DFT results

At the hybrid DFT (HSE06) level, a configurationally random alloy of TixZr1−xS2 (x = 0.359) (space group P-3m1, #164) shows a conduction band edge near k = (0, 0.35, 0.33) relative to the VBM of 1.46 eV. According to hybrid DFT (HSE06), a configurationally random alloy of LaLuxSc1−xO3 (x = 0.625) (space group Pnma, #62) has a conduction band edge near k = (0.05, 0.04, 0.25) relative to the VBM of 6.10 eV and a bandgap to the lowest conduction state at the zone-edge wave vector (0.5, 0, 0.5) of 6.46 eV.